DFT results

compound	space group	method	result
TiCo3	I4/mmm	SevenNet-0 (machine-learned potential)	unit cell volume (8 atoms) 92.51 Å³
NbTaHfC₃	P3m1	r²SCAN	cell volume V 69.43 Å³; number of atoms in the cell 6; volume per atom 11.57 Å³
Pt₄Ir	I4/m	HSE	unit-cell volume (10 atoms) 148.8 Å³; volume per atom 14.88 Å³
MgEr₂Ge₂	P4/mbm	r²SCAN	unit cell volume 216.0 Å³; number of formula units Z 2; volume per atom 21.60 Å³
silicon carbide (SiC)	Ama2	PET-MAD-S 1.6 (machine-learned potential)	unit cell volume (Z = 8) 178.5 Å³
post-perovskite PtCaO₃	-	AM05	conventional cell volume 226.6 Å³; number of atoms in the cell 20
Ti2S	P63/mmc	DFT-LDA	unit cell volume 90.70 Å³; number of atoms in the cell 6
W₂VCN₂	Amm2	r²SCAN	volume of the unit cell (12 atoms) 117.8 Å³